PtZnSr<sub>3</sub>O<sub>6</sub> in R-3c
functional: r2SCAN
formation energy: -2.25 eV per atom